First-principles data

YSb on top of Si (001) by r2SCAN with HSE06 band edges (remark: this method failed a lab check: a barrier's change between two nitrides or other such compounds on Si or Ge) -> electron barrier 0.658 eV, hole barrier 0.461 eV
tetragonal ordered Ba0.5Sr0.5Bi3 (P4/mmm) by r2SCAN+rVV10 -> energy of formation -0.53 eV/atom
C15H14F2N2O (P21212) by r2SCAN+rVV10 -> mean Bader basin volume (C) 9.8 Å³, mean Bader basin volume (H) 5.9 Å³, mean Bader basin volume (O) 17.2 Å³, mean Bader basin volume (N) 13.4 Å³, mean Bader basin volume (F) 16.6 Å³
TaN (I41md), holes by HSE06+SOC -> highest power factor over relaxation time (300 K) 3.6 ×10¹⁰ W/(m K² s), highest power factor over relaxation time (600 K) 14 ×10¹⁰ W/(m K² s), highest power factor over relaxation time (900 K) 32 ×10¹⁰ W/(m K² s)
Ag3TeS3I (R3m) by r2SCAN+rVV10 -> field gradient Vzz (Ag) 4.53 ×10²¹ V/m², field gradient's asymmetry (Ag) 0.82, field gradient Vzz (Te) -31.5 ×10²¹ V/m², field gradient's asymmetry (Te) 0.00, field gradient Vzz (S) 18.7 ×10²¹ V/m², field gradient's asymmetry (S) 0.59
rhombohedral Sm6IO12 (R-3) by r²SCAN -> energy above hull 30 meV/atom, density 7.19 g/cm³, formation energy with spin-orbit coupling -3.062 eV/atom
8H hexagonal perovskite Ba2CrTaO6 by r2SCAN+U -> mean Bader charge (Ba) 1.59 e, mean Bader charge (Cr) 1.83 e, mean Bader charge (Ta) 2.97 e, mean Bader charge (O) -1.33 e
double perovskite strontium magnesium molybdate (I4/m), (001) surface, outermost layer Sr2O2, subsurface MgMoO4, from the bulk band edges by HSE -> surface electron affinity 1.83 eV
Ta4GeB2As (P-6m2) by r²SCAN -> mean Bader charge (Ta) 1.40 e, mean Bader charge (Ge) -0.93 e, mean Bader charge (B) -1.75 e, mean Bader charge (As) -1.16 e
ZnPd2In (Fm-3m) by LDA -> density of states within about 0.2 eV of the Fermi level 0.358 states/eV per atom, mean Fermi velocity 9.788 10⁵ m/s
monoclinic ZrTeSeS (P21/m), at a temperature of 300 K by r2SCAN+rVV10 -> lattice thermal conductivity (a) 4.7 W/(m K), lattice thermal conductivity (b) 6.9 W/(m K), lattice thermal conductivity (c) 1.3 W/(m K)
tungsten diselenide, Na hopping between interstitial positions, bulk 2H, singly positive by r²SCAN (remark: r2SCAN's barrier changed by -0.11 eV from the smaller supercell to the larger, so it may not be converged in the cell's size; this method missed its lab check) -> migration barrier (within the (0 0 1) plane) 1.20 eV
orthorhombic Na5InO4 (Pmmn) by r²SCAN -> energy of formation -1.56 eV/atom
triclinic In4Sn3O12 (P1), (20-1) surface, outermost layer 2 O, subsurface 2 O and O and, on the other side, outermost layer O, subsurface O and O by r²SCAN -> mean surface energy 1.13 J/m², filled surface states above valence top 0.60 eV, mean tensile surface stress averaged over directions 3.9 N/m
monoclinic Tl4UO2(CO3)3 (C2/c) by HSE -> theoretical least direct gap 3.48 eV, theoretical band gap with spin-orbit coupling 3.30 eV, theoretical least direct gap with spin-orbit coupling 3.30 eV
monoclinic Ba2Sr6Cu3Co5O24 (P2) by HSE -> sizes of the largest moments within atomic spheres (Co) 2.88 μB, sizes of the largest moments within atomic spheres (Cu) 0.96 μB, sizes of the largest moments within atomic spheres (O) 0.44 μB
monoclinic Cu2HfSe3 (C2/m) by r²SCAN -> electron Frohlich coupling 0.776, electron polaron binding 17 meV, electron polaron mass 0.96 m_e, mean longitudinal polar phonon 21 meV
rhombohedral CdSnTe2 (R-3m), with the lattice vectors of MgSnTe2 by GGA-PBEsol -> resistivity times mean free path, ρλ (in the basal plane) 27.86 10⁻¹⁶ Ω m², resistivity times mean free path, ρλ (along c) 26.93 10⁻¹⁶ Ω m²
monoclinic silicon ditelluride (P21/c) by HSE -> theoretical band gap 1.60 eV
sphalerite (zinc(II) sulfide) by HSE -> theoretical band gap 3.37 eV; vs observed: band gap = 3.6 eV (sphalerite)
cubic Sc3HfN4 (Pm-3m) by r²SCAN -> phonon-limited resistivity at 300 K 11.2 μΩ cm
La2Ni4AgAs3 (P-4m2) by r²SCAN -> volume 17.3 Å³/atom
monoclinic N5S5Cl (C2/c), C-on-N substitution (site 1 of 3), 1-in-20 replacement by HSE06+D3(BJ) -> theoretical gap between filled and empty levels 0.994 eV, net spin moment of the cell 1 μB, largest spin moment on one atom 0.215 μB
trigonal Fe5Ni (P-3m1) by r²SCAN -> largest atomic moment 2.96 μB, magnetisation 2.44 T, size of the spin polarisation at Fermi level 34 %, lead of parallel spins over the best other order 210 meV per magnetic atom